Calculations on Au(O2)F (space group C2221) with r2SCAN with spin–orbit coupling yield a valence spin splitting of 97 meV, a valence spin splitting coefficient α of 0.49 eV Å and a conduction spin splitting of 87 meV.